crystal  symmetry  theory  distance to the convex hull [meV atom⁻¹]  atomization energy per atom [eV/atom]  DOS at the Fermi level [per eV per atom]  bare electronic specific heat coefficient γ [mJ/(mol K²)]  crystal density [g/cm^3]  formation enthalpy with spin-orbit coupling [eV/atom]
RuTaO4  I41md  r²SCAN  33  6.49  0.08  1.20  8.54  -2.216